Computed values

a Nb₃Au(100) (Pm3̄n)/CaMnO₃(010) (Pnma) junction was studied in r2SCAN+rVV10, where its shortest nearest-neighbor distance across the interface equals 2.06 Å and its dipole potential step across the interface equals -2.17 eV. InCr₂Nb₃ (No. 6) was studied in r2SCAN, where its net spin moment equals 0.00 μB/atom. Rb2K2CdSb2 (R-3m) was studied in r2SCAN+rVV10, where its d_NN(Cd–Sb) equals 2.65 Å, its d_NN(K–Sb) equals 3.67 Å and its d_NN(Rb–Sb) equals 3.67 Å. Within r2SCAN+rVV10, BiYb₂K₂P (No. 99) is found to have an in-plane (ab) electron effective mass of 0.95 m0 and an electron effective mass along c of 0.68 m0. Within r2SCAN, damiaoite (In₂Pt) is found to have a maximum phonon energy of 21 meV. Within r2SCAN+rVV10, ReNa₂Cl₆ (No. 148) is found to have an in-plane (ab) electron effective mass of 6.5 m0 and an electron effective mass along c of 5.7 m0. Within r2SCAN, ZnAg₂BaF₈ (No. 2) is found to have a V_zz(Zn) of -3.09 ×10²¹ V/m², a zinc electric field gradient (EFG) asymmetry parameter of 0.99, a size of the Zn NMR quadrupolar coupling C_Q of 9.12 MHz and a highest Zn NQR frequency of 2.42 MHz. Within r2SCAN, TiNi2Ir (P4/mmm) is found to have a mean Bader basin volume V_Bader of Ti of 8.6 Å³, a mean Bader basin volume V_Bader of Ni of 11.6 Å³ and a mean Bader basin volume V_Bader of Ir of 18.1 Å³.